DFT results

crystal & symmetry & functional & result \\
\hline
hexagonal terbium trihydroxide & - & r²SCAN & vibrational free energy (50 K) 163 meV/atom; vibrational free energy (100 K) 162 meV/atom; vibrational free energy (200 K) 155 meV/atom; vibrational free energy (298 K) 143 meV/atom; vibrational free energy (600 K) 74 meV/atom; vibrational free energy (1000 K) -64 meV/atom \\
Sc5Ru4Pt & P4/mmm & r²SCAN & states at Fermi level with spin-orbit coupling 0.51 per eV per atom; cohesive energy with spin-orbit coupling 5.71 eV/atom \\
Na$_{2}$ScAsS$_{4}$ & P2/m & AK13 & mean electronic relative permittivity 6.444; long-wavelength refractive index (mean over directions) 2.538 \\
Y$_{3}$Co$_{4}$ & Immm & r²SCAN & plasma frequency 1.11 eV; rms Fermi velocity 2.20 ×10⁵ m/s; resistivity times mean free path 102 ×10⁻¹⁶ Ω m²; lowest plasma frequency 0.71 eV; highest plasma frequency 1.57 eV; resistivity times mean free path along best axis 54.4 ×10⁻¹⁶ Ω m² \\